Within r2SCAN meta-GGA, zirconium (Zr) (space group Fm-3m) is found to have a bare plasma frequency ωpl of 6.59 eV, a root-mean-square Fermi velocity of 5.22 ×10⁵ m/s and a figure of merit ρ0λ of 6.16 ×10⁻¹⁶ Ω m². Within r2SCAN meta-GGA, Rh8Sn (space group I4/mmm) is found to have a modulus of the Rh atomic spin moment with SO coupling of 0.35 Bohr magnetons and a total spin magnetic moment with spin-orbit coupling of 2.71 μB per formula unit. wolframite indium orthotantalate (space group P2/c) was studied in r2SCAN meta-GGA, where its electron polaron level below the CBM equals 0.68 eV, its stabilization energy due to electron self-trapping equals 0.04 eV and its energy gain from electron self-localization on a metal or metalloid atom equals 0.04 eV. Within r2SCAN meta-GGA, SrPtGe3 (space group I4mm) is found to have an intraband plasma frequency Ωp of 4.8 eV, an RMS Fermi speed of 0.79 ×10⁶ m/s, a DOS at EF summed over both spin channels of 0.29 per eV per atom, an electron-phonon interaction constant λel-ph of 0.44, a transport e-ph coupling strength (λtr) of 0.43 and a phonon energy at 50% of the integrated transport EPC strength λtr of 15 meV. Within rVV10, Ag2N2C2SO (space group Pm) is found to have a polycrystalline shear modulus in the Voigt-Reuss-Hill approximation of 3.68 GPa, a Young's modulus (Voigt–Reuss–Hill average) of 10.30 GPa, a highest Γ-point phonon frequency of the simulation cell of 2138 cm⁻¹, a ν_VRH of 0.402, a longitudinal wave speed cL in a polycrystal of 2.435 km s⁻¹ and an isotropic aggregate VS of 0.988 km s⁻¹. Within PET-MAD-S 1.6 (machine-learned potential), SrPt3Ga2 (space group P6/mmm) is found to have a lowest zone-centre optic mode frequency (negative when imaginary) of 69.33 cm⁻¹. Sr2LuBiO6 (space group C2/m) was studied in HSE06 hybrid DFT, where its computed E_gap equals 3.6 eV. BaCuGe3(1 0 0) (space group I4mm) (9.0 Å thick layer) was studied in r2SCAN meta-GGA, where its surface energy equals 0.6 J/m². YFe6Ga6 (space group Immm) was studied in r2SCAN meta-GGA, where its N(EF) equals 0.42 per eV per atom. Sr5Mo2N7 (space group P-1) was studied in r2SCAN meta-GGA, where its distance to the convex hull equals 0.0 meV per atom, its cohesive energy of the solid equals 4.95 eV/atom and its theoretical density equals 4.84 g cm⁻³. BaSn2Bi2 (space group R-3m) was studied in r²SCAN+rVV10, where its real relative permittivity (n² − k²) at 633 nm equals 19 and its imaginary part of the dielectric constant at a wavelength of 633 nm equals 30. Within HSE06 hybrid DFT, HgGa2Se2 (space group R-3m) is found to have a computed E_gap of 1.8 eV.